Calculated properties

We ran r²SCAN+rVV10 on amorphous Ge41As20Te31Se8 (remark: a learned potential made the glass; its conductivities tend to be high) and found that its minimum thermal conductivity κ_min at room temperature from the Cahill model is 0.34 W/(m·K), its glass-limit thermal conductivity from Cahill's formula for T ≫ ΘD is 0.34 W/(m·K), its longitudinal speed of sound is 2.74 km/s and its transverse acoustic velocity is 1.54 km/s.
When TiCrFeAl in #216 is calculated with r2SCAN, the mean Bader atomic volume of titanium is 10.1 Å³, the mean Bader atomic volume of chromium is 15.0 Å³, the mean Bader atomic volume of iron is 18.4 Å³ and the mean Bader atomic volume of aluminum is 9.6 Å³.
When Ca4PtAg3 in P4/mmm is calculated with r2SCAN, the calculated band gap with SOC is 0.00 eV.
We ran r2SCAN on LaPdCuGe2 in P4/nmm and found that its average partial charge on lanthanum by Bader partitioning is 1.59 e, its average partial charge on palladium by Bader partitioning is -0.85 e, its average partial charge on copper by Bader partitioning is -0.21 e and its average partial charge on germanium by Bader partitioning is -0.26 e.